Simulation summary

When HoScB4 (P6/mmm) is calculated with r2SCAN, the cell volume is 65.58 Å³ and the number of atoms in the cell is 6.

When HfGeO4 (Cmmm) is calculated with PBEsol, the cell volume is 131.1 Å³ and the number of atoms in the cell is 12.

We ran PET-OMAD-S (machine-learned potential) on Mg$_{6}$Zn$_{2}$Te$_{7}$Se (Imm2) and found that its unit cell volume is 800.3 Å³ and its number of formula units Z is 2.

When Ta$_{3}$VIr$_{2}$ (Fmm2) is calculated with HSE06, the volume of the unit cell (Z = 4) is 399.2 Å³.

We ran HSE06 on NiIn (P63/mmc) and found that its unit cell volume is 69.35 Å³, its number of formula units Z is 2 and its volume per atom is 17.34 Å³.

When Hf$_{4}$TiAl$_{3}$ (Fmmm) is calculated with SevenNet-l3i5 (machine-learned potential), the unit-cell volume (Z = 4) is 610.9 Å³.

When PdAuO$_{2}$ (P6$_{3}$/mmc) is calculated with optPBE-vdW, the cell volume (8 atoms) is 119.6 Å³.

When Ni$_{2}$SnSb (P$\bar{6}$m2) is calculated with MS1, the unit cell volume is 66.79 Å³ and the number of atoms in the cell is 4.

We ran MACE-MPA-0+D3(BJ) (machine-learned potential) on RbCdPO$_{4}$ (I$\bar{4}$) and found that its volume of the unit cell (Z = 2) is 268.3 Å³.

When BaAgSn (P$\bar{6}$m2) is calculated with r2SCAN, the unit cell volume (Z = 2) is 185.8 Å³.

When Hf$_{4}$MnCu (P4/mmm) is calculated with PBEsol, the unit cell volume (Z = 1) is 106.2 Å³.

When CoRuAs (P$\bar{6}$2m) is calculated with r2SCAN, the cell volume (9 atoms) is 116.5 Å³.

When rock-salt HfN (Fm$\bar{3}$m) is calculated with PET-OMat-S (machine-learned potential), the cell volume V (Z = 4) is 93.20 Å³.

We ran r2SCAN on Hf3Zr2Rh2 (C2/m) and found that its cell volume V (Z = 2) is 285.2 Å³.

We ran PET-MAD-S 1.6 (machine-learned potential) on TaTiW2 (Fm-3m) and found that its cell volume V (16 atoms) is 264.0 Å³.

We ran revTPSS on ordered Ga$_{0.2}$Al$_{0.8}$ (R$\bar{3}$m) and found that its unit-cell volume (hexagonal axes) is 243.8 Å³ and its number of atoms in the cell is 15.

When MgHgSn2P4 (I-4) is calculated with HSE06, the unit cell volume is 401.3 Å³ and the number of atoms in the cell is 16.

When wurtzite GeC (P63mc) is calculated with HSE06, the volume of the conventional unit cell (4 atoms) is 47.40 Å³.

When RbBaTaO$_{4}$ (P2$_{1}$/m) is calculated with r2SCAN+rVV10, the volume of the conventional unit cell is 351.0 Å³, the number of atoms in the cell is 14 and the volume per atom is 25.07 Å³.

We ran PBE0 on CdMnSe2 (Pmm2) (remark: not the ground state) and found that its volume of the unit cell (Z = 3) is 330.5 Å³ and its volume per atom is 27.54 Å³.

We ran MACE-MPA-0+D3(BJ) (machine-learned potential) on ordered MoS$_{1.5}$Se$_{0.5}$ (P$\bar{3}$m1) and found that its cell volume is 220.3 Å³ and its number of atoms in the cell is 12.

When Sr$_{3}$Al$_{2}$Ge$_{3}$ (P$\bar{6}$2m) is calculated with r2SCAN, the volume of the conventional unit cell (Z = 1) is 221.7 Å³.

When TiTaSiGe (Pmmm) is calculated with WC, the unit cell volume (8 atoms) is 124.6 Å³.

We ran r2SCAN+rVV10 on CuGe (P6$_{3}$/mmc) and found that its cell volume is 60.28 Å³ and its number of formula units Z is 2.

We ran r2SCAN on LiH (Fm-3m) and found that its volume of the unit cell is 64.24 Å³ and its number of formula units Z is 4.

When MgLaPd$_{2}$Si (I$\bar{4}$m2) is calculated with MS2, the conventional cell volume is 195.3 Å³, the number of atoms in the cell is 10 and the volume per atom is 19.53 Å³.

When Zr$_{2}$CoNiBi$_{2}$ (P$\bar{4}$m2) is calculated with PBEsol, the unit cell volume is 117.2 Å³, the number of formula units Z is 1 and the volume per atom is 19.53 Å³.

When epsilon-Cu$_{3}$Sn (Cmcm) is calculated with PBE, the conventional cell volume is 1170 Å³ and the number of atoms in the cell is 80.

When Ti$_{4}$CSb$_{2}$P (P$\bar{3}$m1) is calculated with OFR2, the unit cell volume (Z = 1) is 129.4 Å³.

When Cd$_{3}$Sn$_{3}$SSe$_{5}$ (P3m1) is calculated with PBE, the cell volume is 394.9 Å³, the number of formula units Z is 1 and the volume per atom is 32.91 Å³.

We ran r2SCAN on ZrCoGa$_{5}$ (P4/mmm) and found that its cell volume is 110.8 Å³ and its number of atoms in the cell is 7.

We ran r2SCAN on V$_{4}$Ga$_{2}$C$_{3}$ (P6$_{3}$/mmc) and found that its unit-cell volume is 201.8 Å³ and its number of formula units Z is 2.